Simulation summary

Task: estimate the r2SCAN result for orthorhombic Zr₂Ni₃ (Cmce, No. 64).
Answer: field gradient Vzz (Zr) -0.95 ×10²¹ V/m², field gradient's asymmetry (Zr) 0.08, quadrupole coupling size (Zr) 4.05 MHz and highest NQR line (Zr) 1.21 MHz

Q: What does r2SCAN give for monoclinic CdTcO₄Br (C2/m, No. 12)?
A: The field gradient Vzz (Br) is -23.7 ×10²¹ V/m², the field gradient's asymmetry (Br) is 0.23, the quadrupole coupling size (Br) is 177 MHz and the highest NQR line (Br) is 89.3 MHz.

Q: What does r2SCAN+U give for monoclinic CaCu₂F₆ (C2/m, No. 12)?
A: The field gradient Vzz (Ca) is 3.18 ×10²¹ V/m², the field gradient's asymmetry (Ca) is 0.10, the quadrupole coupling size (Ca) is 3.13 MHz, the highest NQR line (Ca) is 0.671 MHz, the field gradient Vzz (Cu) is -21.9 ×10²¹ V/m² and the field gradient's asymmetry (Cu) is 0.73.

Task: estimate the r2SCAN+rVV10 result for GaSn4Sb5 (R3m).
Answer: field gradient Vzz (Ga) -2.06 ×10²¹ V/m², field gradient's asymmetry (Ga) 0.00, quadrupole coupling size (Ga) 8.51 MHz and highest NQR line (Ga) 4.25 MHz

Q: What does r2SCAN give for monoclinic Ag₂HgSiSe₂S₂ (C2, No. 5)?
A: The field gradient Vzz (Ag) is -7.11 ×10²¹ V/m², the field gradient's asymmetry (Ag) is 0.42, the field gradient Vzz (Si) is -1.04 ×10²¹ V/m², the field gradient's asymmetry (Si) is 0.57, the field gradient Vzz (Se) is -23.3 ×10²¹ V/m² and the field gradient's asymmetry (Se) is 0.85.

Task: estimate the r2SCAN+U result for monoclinic GdCrRuO₆ (Cc, No. 9).
Answer: field gradient Vzz (Gd) -7.97 ×10²¹ V/m², field gradient's asymmetry (Gd) 0.38, quadrupole coupling size (Gd) 245 MHz, highest NQR line (Gd) 125 MHz, field gradient Vzz (Cr) -6.97 ×10²¹ V/m² and field gradient's asymmetry (Cr) 0.07

Task: estimate the r2SCAN result for tetragonal NaAgGa₂O₄ (I-4, No. 82).
Answer: field gradient Vzz (O) 6.18 ×10²¹ V/m², field gradient's asymmetry (O) 0.87, quadrupole coupling size (O) 3.83 MHz and highest NQR line (O) 1.03 MHz

Q: What does r2SCAN give for Ga2Al4O8(O2) (Pnnm)?
A: The field gradient Vzz (Ga) is 10.3 ×10²¹ V/m², the field gradient's asymmetry (Ga) is 0.14, the quadrupole coupling size (Ga) is 42.4 MHz and the highest NQR line (Ga) is 21.3 MHz.

Q: What does r2SCAN give for orthorhombic Sr₃Pt₃Sn (Cmcm, No. 63)?
A: The field gradient Vzz (Sn) is 2.94 ×10²¹ V/m².

Task: estimate the r2SCAN+rVV10 result for KUTaS6 (P312).
Answer: field gradient Vzz (Ta) -12.1 ×10²¹ V/m², field gradient's asymmetry (Ta) 0.00, quadrupole coupling size (Ta) 927 MHz, highest NQR line (Ta) 199 MHz, field gradient Vzz (S) 2.60 ×10²¹ V/m² and field gradient's asymmetry (S) 0.64

Task: estimate the r2SCAN+rVV10 result for rhombohedral RbGeBr₃ (R3m, No. 160).
Answer: field gradient Vzz (Rb) 0.39 ×10²¹ V/m², field gradient's asymmetry (Rb) 0.00, quadrupole coupling size (Rb) 1.25 MHz, highest NQR line (Rb) 0.623 MHz, field gradient Vzz (Ge) -2.46 ×10²¹ V/m² and field gradient's asymmetry (Ge) 0.00

Task: estimate the r2SCAN+rVV10 result for Al(SH)S (Cmc21).
Answer: field gradient Vzz (Al) 1.55 ×10²¹ V/m², field gradient's asymmetry (Al) 0.06, quadrupole coupling size (Al) 5.49 MHz, highest NQR line (Al) 1.64 MHz, field gradient Vzz (H) 2.12 ×10²¹ V/m² and field gradient's asymmetry (H) 0.03

Task: estimate the r2SCAN result for wurtzite-stannite Ag₂ZnSiS₄.
Answer: field gradient Vzz (Ag) 5.71 ×10²¹ V/m², field gradient's asymmetry (Ag) 0.67, field gradient Vzz (Zn) 1.53 ×10²¹ V/m², field gradient's asymmetry (Zn) 0.56, quadrupole coupling size (Zn) 4.50 MHz and highest NQR line (Zn) 1.28 MHz

Task: estimate the r2SCAN result for hexagonal BaSnGe₃O₉ (P-6c2, No. 188).
Answer: field gradient Vzz (Ge) 7.02 ×10²¹ V/m², field gradient's asymmetry (Ge) 0.64, quadrupole coupling size (Ge) 33.3 MHz and highest NQR line (Ge) 5.36 MHz

Q: What does r2SCAN give for monoclinic Sc₈C₂O (C2/m, No. 12)?
A: The field gradient Vzz (C) is 0.39 ×10²¹ V/m², the field gradient's asymmetry (C) is 0.28, the field gradient Vzz (O) is -1.62 ×10²¹ V/m², the field gradient's asymmetry (O) is 0.33, the quadrupole coupling size (O) is 1.00 MHz and the highest NQR line (O) is 0.295 MHz.

Q: What does r2SCAN give for La2MnZnC (P4/mmm)?
A: The field gradient Vzz (C) is -1.59 ×10²¹ V/m² and the field gradient's asymmetry (C) is 0.00.

Q: What does r2SCAN give for monoclinic Sr₃AlSi₃ (C2/m, No. 12)?
A: The field gradient Vzz (Al) is 0.62 ×10²¹ V/m², the field gradient's asymmetry (Al) is 0.99, the quadrupole coupling size (Al) is 2.20 MHz and the highest NQR line (Al) is 0.583 MHz.

Q: What does r2SCAN+rVV10 give for BiCdO2I (P21/m)?
A: The field gradient Vzz (I) is 28.4 ×10²¹ V/m², the field gradient's asymmetry (I) is 0.24, the quadrupole coupling size (I) is 473 MHz and the highest NQR line (I) is 140 MHz.

Task: estimate the r2SCAN result for orthorhombic Ca₆Ag₅Si (Cmmm, No. 65).
Answer: field gradient Vzz (Si) -1.17 ×10²¹ V/m² and field gradient's asymmetry (Si) 0.40

Q: What does r2SCAN give for monoclinic Mo₄Mn₂Al₃C₃ (C2/c, No. 15)?
A: The field gradient Vzz (Mn) is 1.57 ×10²¹ V/m², the field gradient's asymmetry (Mn) is 0.14, the quadrupole coupling size (Mn) is 12.5 MHz and the highest NQR line (Mn) is 3.74 MHz.

Task: estimate the r2SCAN result for orthorhombic K₂SbCl₃F₂ (P2₁2₁2₁, No. 19).
Answer: field gradient Vzz (Sb) -22.6 ×10²¹ V/m², field gradient's asymmetry (Sb) 0.17, quadrupole coupling size (Sb) 296 MHz and highest NQR line (Sb) 88.4 MHz

Task: estimate the r2SCAN result for monoclinic La₂C₂Te (C2/c, No. 15).
Answer: field gradient Vzz (Te) 2.70 ×10²¹ V/m² and field gradient's asymmetry (Te) 0.56

Q: What does r2SCAN+rVV10 give for orthorhombic Cs₂ZnSn₃Se₈ (P2₁2₁2₁, No. 19)?
A: The field gradient Vzz (Zn) is 1.02 ×10²¹ V/m², the field gradient's asymmetry (Zn) is 0.15, the quadrupole coupling size (Zn) is 3.00 MHz and the highest NQR line (Zn) is 0.897 MHz.

Task: estimate the r2SCAN result for tetragonal YMg₉Zn₂ (I4₁/amd, No. 141).
Answer: field gradient Vzz (Y) -1.32 ×10²¹ V/m², field gradient's asymmetry (Y) 0.00, field gradient Vzz (Zn) 2.44 ×10²¹ V/m², field gradient's asymmetry (Zn) 0.78, quadrupole coupling size (Zn) 7.21 MHz and highest NQR line (Zn) 1.98 MHz